{"compound": "PdPtSn4", "space_group": "P4/mmm", "method": "DFT (r2SCAN)", "net magnetic moment μ [μ_B/atom]": 0.0}
{"compound": "HfZrC2", "space_group": "P4/mmm", "method": "DFT (PBE)", "mean density of states in a window of roughly ±0.2 eV centred on EF [states/eV per atom]": 0.141}
{"compound": "AlRuO4", "space_group": "C2/m", "method": "DFT (r2SCAN)", "density ρ [g/cm³]": 5.47, "energy relative to competing phases [meV/atom]": 27, "cohesive energy (E_coh) [eV atom⁻¹]": 5.51}
{"compound": "HfZrO4", "space_group": "Pc", "system": "at 8 GPa", "method": "DFT (r2SCAN)", "lattice constant a [Å]": 5.022, "unit cell dimension b [Å]": 5.193, "cell parameter along the c axis [Å]": 5.138, "density ρ [g/cm³]": 8.357, "mean distance to the closest neighbouring atom [Å]": 2.053, "shortest O–neighbor distance in the first coordination shell [Å]": 2.016}
{"compound": "HfTiN2", "space_group": "P-6m2", "method": "DFT-LDA", "enthalpy of formation [eV atom⁻¹]": -2.1}
{"compound": "KLiZnO2", "space_group": "C2/m", "method": "DFT (r2SCAN)", "K0 [GPa]": 68}
{"compound": "CaNiO3", "space_group": "R-3", "method": "DFT (r2SCAN)", "remark": "without LO-TO splitting", "maximum zone-center phonon frequency (no LO-TO splitting) [cm^-1]": 682}
{"compound": "Mg4Hg2In2Te", "space_group": "I4/mmm", "method": "DFT (r2SCAN)", "net magnetic moment μ [μ_B/atom]": 0.0}
{"compound": "Ru2CuAl(100) surface", "space_group": "Pmn21", "system": "film 8.6 angstroms in thickness", "method": "DFT (PBEsol)", "mean distance to the closest neighbouring atom [Å]": 2.542, "slab thickness between the outermost nuclei [Å]": 6.691, "shortest nearest-neighbor distance [Å]": 2.499}
{"compound": "Ti2MnRh", "space_group": "Fm-3m", "system": "double counting: fixed, kelvin: 600", "method": "PBEsol+DMFT at 600 K with a fixed double counting, paramagnetic", "Eg (DMFT, paramagnetic) [eV]": 0.0, "correlation-induced mass enhancement calculated with DMFT": 1.2, "Sommerfeld parameter γ per f.u. in dynamical mean-field theory (DMFT) [mJ/(mol K²)]": 3.1, "maximum persistent local magnetic moment along one axis in the paramagnetic state (DMFT) [μB]": 0.1, "largest instantaneous local magnetic moment along one axis from DMFT [μB]": 1.86}
{"compound": "TiMo3S6Se2", "space_group": "Cm", "system": "sheet, 1 layer", "method": "PBE+D3(BJ)", "cleaving energy [J/m²]": 0.6}
{"compound": "PbZnTeO6", "space_group": "P312", "method": "r²SCAN+rVV10", "density ρ [g/cm³]": 7.74, "energy relative to competing phases [meV/atom]": 23, "cohesive energy (E_coh) [eV atom⁻¹]": 3.93}